DFT results

At the DFT-PBEsol level, Bi3Sb2Te (#164) shows an E_form of -0.03 eV atom⁻¹.
At the r²SCAN+rVV10 level, amorphous Zr74Hf20Ba6 oxide (remark: a learned potential made the glass) shows a density (d) of 6.229 g/cm3, an elastic modulus of 132.166 GPa, a mean cation coordination number of 6.529, an average distance between bonded atoms of 2.179 Å and a formation energy per atom (E_form) of -3.662 eV atom⁻¹.
At the DFT-r2SCAN level, MgAg2ZrSe4 (#82) shows a CBM effective mass of 0.87 m_e.
At the DFT-r2SCAN level, Am4NiCu3 (Pm) shows a density of states at the Fermi level with spin-orbit coupling of 1.19 per eV per atom.